DFT results

We ran r2SCAN+rVV10 on Pt7Te in I4/mmm and found that its unit cell volume is 552.6 Å³ and its number of formula units Z is 4.
When C6Al2Cl10N2S4 in P-1 is calculated with r2SCAN+D3(BJ), the unit cell volume is 524.3 Å³ and the number of formula units Z is 1.